Computed values

With r2SCAN, we obtain for Ca₂FeIr₄Ge₃ in P-4m2 an elastic constant (C11) of 224 GPa, an elastic constant (C12) of 96.5 GPa, an elastic constant (C13) of 123 GPa, an elastic constant (C33) of 218 GPa, an elastic constant (C44) of 50.3 GPa and an elastic constant (C66) of 69.3 GPa.

Calculations on Sc₆PdAs₂S₃ in C2/m with r2SCAN yield an elastic constant (C11) of 194 GPa, an elastic constant (C12) of 42.7 GPa, an elastic constant (C13) of 49.2 GPa, an elastic constant (C22) of 167 GPa, an elastic constant (C23) of 77.7 GPa and an elastic constant (C33) of 161 GPa.

Calculations on Zr₃C₂O in C2/m with r2SCAN yield an elastic constant (C11) of 421 GPa, an elastic constant (C12) of 116 GPa, an elastic constant (C13) of 123 GPa, an elastic constant (C22) of 429 GPa, an elastic constant (C23) of 127 GPa and an elastic constant (C33) of 401 GPa.

With r2SCAN, we obtain for Zr₂TaIn in P4/mmm an elastic constant (C11) of 147 GPa, an elastic constant (C12) of 118 GPa, an elastic constant (C13) of 94.7 GPa, an elastic constant (C33) of 133 GPa, an elastic constant (C44) of 70.9 GPa and an elastic constant (C66) of 69.1 GPa.

With r2SCAN+rVV10, we obtain for CH₆N₆O₅ in P-1 an elastic constant (C11) of 62.1 GPa, an elastic constant (C12) of 16.7 GPa, an elastic constant (C13) of 20.4 GPa, an elastic constant (C22) of 49.6 GPa, an elastic constant (C23) of 13.1 GPa and an elastic constant (C33) of 50.9 GPa.

Calculations on Ni₃Ga₂S₂ in R-3m with r2SCAN yield an elastic constant (C11) of 148 GPa, an elastic constant (C12) of 68.5 GPa, an elastic constant (C13) of 64.2 GPa, an elastic constant (C33) of 162 GPa, an elastic constant (C44) of 52.1 GPa and an elastic constant (C14) of -21.4 GPa.

With r2SCAN, we obtain for CaMgSiO₄ olivine an elastic constant (C44) of 63.9 GPa, an elastic constant (C55) of 63.5 GPa and an elastic constant (C66) of 52.1 GPa.

With r2SCAN, we obtain for NASICON-type AgZr₂(PO₄)₃ an elastic constant (C11) of 194 GPa, an elastic constant (C12) of 97.3 GPa, an elastic constant (C13) of 86.1 GPa, an elastic constant (C33) of 150 GPa, an elastic constant (C44) of 47.3 GPa and an elastic constant (C14) of -11.4 GPa.

With r2SCAN, we obtain for Y₃Cu₂Ag₃ in P-62m an elastic constant (C11) of 113 GPa, an elastic constant (C12) of 62.2 GPa, an elastic constant (C13) of 59.4 GPa, an elastic constant (C33) of 94.2 GPa and an elastic constant (C44) of 29.1 GPa.

With r2SCAN, we obtain for Y₃InC₃ in Pmma an elastic constant (C44) of 52.5 GPa, an elastic constant (C55) of 52.0 GPa and an elastic constant (C66) of 47.8 GPa.

Calculations on Fe3Ni3Pt2 in Pmmm with r2SCAN yield an elastic constant (C44) of 123 GPa, an elastic constant (C55) of 114 GPa and an elastic constant (C66) of 130 GPa.

Calculations on LaZnF₅ in C2/c with r2SCAN yield an elastic constant (C11) of 180 GPa, an elastic constant (C12) of 41.0 GPa, an elastic constant (C13) of 69.7 GPa, an elastic constant (C22) of 115 GPa, an elastic constant (C23) of 63.3 GPa and an elastic constant (C33) of 109 GPa.

With r2SCAN, we obtain for Pd₆GaSb in P4/mmm an elastic constant (C11) of 226 GPa, an elastic constant (C12) of 145 GPa, an elastic constant (C13) of 144 GPa, an elastic constant (C33) of 221 GPa, an elastic constant (C44) of 72.5 GPa and an elastic constant (C66) of 68.0 GPa.

With r2SCAN, we obtain for CaRhBN in P4/nmm an elastic constant (C11) of 217 GPa, an elastic constant (C12) of 140 GPa, an elastic constant (C13) of 86.3 GPa, an elastic constant (C33) of 279 GPa, an elastic constant (C44) of 65.2 GPa and an elastic constant (C66) of 114 GPa.

With r2SCAN, we obtain for Ba₂Y₂O₅ in C2/m an elastic constant (C11) of 162 GPa, an elastic constant (C12) of 82.5 GPa, an elastic constant (C13) of 68.9 GPa, an elastic constant (C22) of 170 GPa, an elastic constant (C23) of 104 GPa and an elastic constant (C33) of 140 GPa.

With r2SCAN, we obtain for La₃MoC₃ in Cmcm an elastic constant (C44) of 45.3 GPa, an elastic constant (C55) of 36.3 GPa and an elastic constant (C66) of 36.6 GPa.

With r2SCAN, we obtain for Fe₄RhIr₃ in Pmmm an elastic constant (C11) of 299 GPa, an elastic constant (C12) of 221 GPa, an elastic constant (C13) of 221 GPa, an elastic constant (C22) of 420 GPa, an elastic constant (C23) of 98.6 GPa and an elastic constant (C33) of 418 GPa.

With r2SCAN, we obtain for YMgPt4Si2 in Amm2 an elastic constant (C11) of 348 GPa, an elastic constant (C12) of 130 GPa, an elastic constant (C13) of 87.1 GPa, an elastic constant (C22) of 192 GPa, an elastic constant (C23) of 136 GPa and an elastic constant (C33) of 212 GPa.

With r2SCAN, we obtain for Hf₃Fe₂Zn₃ in P-62m an elastic constant (C11) of 190 GPa, an elastic constant (C12) of 70.9 GPa, an elastic constant (C13) of 96.0 GPa, an elastic constant (C33) of 156 GPa and an elastic constant (C44) of 78.7 GPa.

Calculations on BaAgInTe3 in P21/m with r2SCAN+rVV10 yield an elastic constant (C44) of 19.6 GPa, an elastic constant (C55) of 17.2 GPa, an elastic constant (C66) of 23.7 GPa, an elastic constant (C15) of -1.4 GPa, an elastic constant (C25) of 0.9 GPa and an elastic constant (C35) of 2.8 GPa.

With r2SCAN, we obtain for Sr2YPt4Zn3 in P-4m2 an elastic constant (C11) of 119 GPa, an elastic constant (C12) of 58.7 GPa, an elastic constant (C13) of 76.9 GPa, an elastic constant (C33) of 141 GPa, an elastic constant (C44) of 22.1 GPa and an elastic constant (C66) of 36.3 GPa.

With r2SCAN, we obtain for Ni₂MnGa in I4/mmm an elastic constant (C11) of 256 GPa, an elastic constant (C12) of 75.1 GPa, an elastic constant (C13) of 159 GPa, an elastic constant (C33) of 204 GPa, an elastic constant (C44) of 123 GPa and an elastic constant (C66) of 84.5 GPa.

Calculations on MnV₂Se₄S₂ in R3m with r2SCAN+rVV10 yield an elastic constant (C11) of 130 GPa, an elastic constant (C12) of 33.8 GPa, an elastic constant (C13) of 14.6 GPa, an elastic constant (C33) of 41.9 GPa, an elastic constant (C44) of 9.5 GPa and an elastic constant (C14) of 0.8 GPa.

Calculations on CuSc₅Te₈ in F-43m with r2SCAN+rVV10 yield an elastic constant (C11) of 67.8 GPa, an elastic constant (C12) of 46.8 GPa and an elastic constant (C44) of 20.3 GPa.

With r2SCAN, we obtain for BaMg11Ag in C2/m an elastic constant (C44) of 38.3 GPa, an elastic constant (C55) of 16.3 GPa, an elastic constant (C66) of 15.0 GPa, an elastic constant (C15) of -0.9 GPa, an elastic constant (C25) of -6.3 GPa and an elastic constant (C35) of 3.3 GPa.

Calculations on FeSb3(PO4)6 in R3 with r2SCAN+U yield an elastic constant (C11) of 134 GPa, an elastic constant (C12) of 19.7 GPa, an elastic constant (C13) of 53.0 GPa, an elastic constant (C33) of 117 GPa, an elastic constant (C44) of 55.3 GPa and an elastic constant (C14) of -9.4 GPa.

Calculations on CaLaMnTiO₆ in Pc with r2SCAN+U yield an elastic constant (C46) of -33.4 GPa.

With r2SCAN, we obtain for Y₂Ir₄CuGe₃ in P-4m2 an elastic constant (C11) of 228 GPa, an elastic constant (C12) of 143 GPa, an elastic constant (C13) of 148 GPa, an elastic constant (C33) of 239 GPa, an elastic constant (C44) of 40.5 GPa and an elastic constant (C66) of 67.1 GPa.

With r2SCAN+U, we obtain for Mn₂VO₃(PO₄) in Cm an elastic constant (C46) of 2.3 GPa.

Calculations on Y₅S₇ in C2/m with r2SCAN yield an elastic constant (C11) of 132 GPa, an elastic constant (C12) of 53.5 GPa, an elastic constant (C13) of 59.1 GPa, an elastic constant (C22) of 159 GPa, an elastic constant (C23) of 44.3 GPa and an elastic constant (C33) of 133 GPa.

Calculations on Mn2PdO6 in P-31m with r2SCAN+U+rVV10 yield an elastic constant (C11) of 354 GPa, an elastic constant (C12) of 79.2 GPa, an elastic constant (C13) of 21.7 GPa, an elastic constant (C33) of 45.7 GPa, an elastic constant (C44) of 13.6 GPa and an elastic constant (C15) of 9.3 GPa.

Calculations on Th₇Te₁₂ in P-6 with r2SCAN+rVV10 yield an elastic constant (C11) of 114 GPa, an elastic constant (C12) of 47.7 GPa, an elastic constant (C13) of 62.4 GPa, an elastic constant (C33) of 103 GPa and an elastic constant (C44) of 45.6 GPa.